Simulation summary

monoclinic CaSHCl [C2/m, No. 12]; r²SCAN+rVV10; unit cell volume (16 atoms) 367.8 Å³
monoclinic Bi2CuS4 [C2/m, No. 12]; PBEsol; unit cell volume (Z = 4) 602.7 Å³
hexagonal InYCO [P63mc, No. 186]; r2SCAN; unit-cell volume (Z = 2) 125.4 Å³; volume per atom 15.68 Å³
orthorhombic SnCu2S2Te [Imm2, No. 44]; WC; unit-cell volume (12 atoms) 268.9 Å³; volume per atom 22.40 Å³
tetragonal Os2YSi2 [I4/mmm, No. 139]; PET-OMat-S (machine-learned potential); conventional cell volume 169.0 Å³; number of atoms in the cell 10
rhombohedral Be2KBO3H2 [R32, No. 155]; PBE; unit cell volume (hexagonal axes, 27 atoms) 318.8 Å³
α-MnS; PBE (remark: not the ground state); unit cell volume (8 atoms) 131.8 Å³
monoclinic MnP4O12 [C2/c, No. 15]; r²SCAN+U; volume of the unit cell 799.7 Å³; number of atoms in the cell 68
monoclinic GaAlIn3P3As2 [Cm, No. 8]; PBE; volume of the conventional unit cell 504.1 Å³; number of formula units Z 2
epsilon-ZrH2; r2SCAN; unit cell volume (Z = 2) 54.94 Å³; volume per atom 9.157 Å³
cubic MgSe [P-43m, No. 215]; r²SCAN+rVV10; unit-cell volume 227.3 Å³; number of formula units Z 4; volume per atom 28.41 Å³
bct Sn [I4/mmm]; GFN1-xTB (tight binding) (remark: doubtful: it relaxed to a cell whose proportions differ from the given one's by over 8%); unit cell volume 39.57 Å³; number of atoms in the cell 2
monoclinic AlZn3Ca2 [Cm, No. 8]; PBEsol; unit cell volume 246.9 Å³; number of formula units Z 2; volume per atom 20.57 Å³
trigonal Fe2SrSb2 [P-3m1, No. 164]; r2SCAN (remark: doubtful); volume of the conventional unit cell 125.6 Å³; number of atoms in the cell 5
tetragonal GeS2 [I-42d, No. 122]; r²SCAN+D3(BJ); unit cell volume 278.6 Å³; number of atoms in the cell 12; volume per atom 23.21 Å³
rhombohedral Ti4H5 [R-3m, No. 166]; r2SCAN; unit cell volume (hexagonal axes) 228.7 Å³; number of atoms in the cell 27
Y5SeS5 [C2/m]; r2SCAN; cell volume V 516.3 Å³; number of atoms in the cell 22; volume per atom 23.47 Å³
trigonal ZnHgPbS3 [P3m1, No. 156]; MACE-MPA-0 (machine-learned potential); cell volume V (6 atoms) 161.9 Å³
monoclinic V4Li2Na2SeS7 [Cm, No. 8]; PBEsol; unit-cell volume 487.1 Å³; number of atoms in the cell 32
orthorhombic GaLiSTe [I212121, No. 24]; PBEsol; cell volume 382.2 Å³; number of atoms in the cell 16
La3ZrO [Pm-3m]; PBEsol; unit-cell volume (5 atoms) 125.2 Å³
monoclinic Hg6CdZnS4Te2Se2 [Cm, No. 8]; r2SCAN; volume of the unit cell 903.5 Å³; number of formula units Z 2
triclinic GaIn2AlRb4As4O2 [P1, No. 1]; HSE06; volume of the unit cell 368.3 Å³; number of formula units Z 1
BaSr2Ca2F10 [I4/mmm]; r2SCAN; volume of the unit cell 471.6 Å³; number of formula units Z 2; volume per atom 15.72 Å³